Ba4Pt2CuZn (P-6m2)
functional: r2SCAN+rVV10
Bader volume averaged over Ba sites: 46.4 Å^3
Bader volume averaged over Pt sites: 32.6 Å^3
Bader volume averaged over Cu sites: 20.1 Å^3
Bader volume averaged over Zn sites: 20.8 Å^3

Ga3Bi (P63/mmc)
functional: DFT-r2SCAN
Bader volume averaged over Ga sites: 20.0 Å^3
Bader volume averaged over Bi sites: 31.3 Å^3

C20H10Br2N2 (C2/c)
functional: r2SCAN+rVV10
Bader volume averaged over C sites: 9.9 Å^3
Bader volume averaged over H sites: 6.4 Å^3
Bader volume averaged over N sites: 15.2 Å^3
Bader volume averaged over Br sites: 36.1 Å^3

SrFeOSe (Pnma)
functional: DFT-r2SCAN
Bader volume averaged over Sr sites: 18.5 Å^3
Bader volume averaged over Fe sites: 13.7 Å^3
Bader volume averaged over O sites: 15.4 Å^3
Bader volume averaged over Se sites: 35.8 Å^3

Ba2Cu2PaSe5 (C2/m)
functional: r2SCAN+rVV10
Bader volume averaged over Ba sites: 26.6 Å^3
Bader volume averaged over Cu sites: 14.5 Å^3
Bader volume averaged over Pa sites: 21.0 Å^3
Bader volume averaged over Se sites: 31.3 Å^3

AgZn4Ga5 (C2/m)
functional: DFT-r2SCAN
Bader volume averaged over Ag sites: 19.2 Å^3
Bader volume averaged over Zn sites: 14.8 Å^3
Bader volume averaged over Ga sites: 18.4 Å^3

Pd2RhTe4 (C2/m)
functional: DFT-r2SCAN
Bader volume averaged over Pd sites: 18.2 Å^3
Bader volume averaged over Rh sites: 17.4 Å^3
Bader volume averaged over Te sites: 26.7 Å^3

Ni4Rh2Cu3 (C2/m)
functional: DFT-r2SCAN
Bader volume averaged over Ni sites: 10.9 Å^3
Bader volume averaged over Rh sites: 14.8 Å^3
Bader volume averaged over Cu sites: 10.7 Å^3

Fr2Li2CoO4 (P-1)
functional: r2SCAN+U
Bader volume averaged over Fr sites: 36.0 Å^3
Bader volume averaged over Li sites: 3.1 Å^3
Bader volume averaged over Co sites: 9.1 Å^3
Bader volume averaged over O sites: 17.5 Å^3

Sr2Au6ZnAl (C2/m)
functional: DFT-r2SCAN
Bader volume averaged over Sr sites: 20.0 Å^3
Bader volume averaged over Au sites: 28.2 Å^3
Bader volume averaged over Zn sites: 14.6 Å^3
Bader volume averaged over Al sites: 7.5 Å^3

SrCu3Sn2 (C2/m)
functional: DFT-r2SCAN
Bader volume averaged over Sr sites: 20.9 Å^3
Bader volume averaged over Cu sites: 15.8 Å^3
Bader volume averaged over Sn sites: 28.8 Å^3

ZrTa4Mn5 (P4/mmm)
functional: DFT-r2SCAN
Bader volume averaged over Zr sites: 13.8 Å^3
Bader volume averaged over Ta sites: 14.7 Å^3
Bader volume averaged over Mn sites: 14.4 Å^3